PBE run on L21 Ni2NbGa finished: unit-cell volume = 214.7 Å³, number of atoms in the cell = 16
r2SCAN+SOC run on PtAg2 [P2/m] finished: unit-cell volume = 197.3 Å³, number of atoms in the cell = 12
PBEsol run on Mg4GeSiO8 [P3m1] finished: unit-cell volume (14 atoms) = 150.3 Å³, volume per atom = 10.73 Å³
r2SCAN-L run on CaTiB4 (calcium titanium boride) [P6/mmm] finished: unit-cell volume = 60.86 Å³, number of formula units Z = 1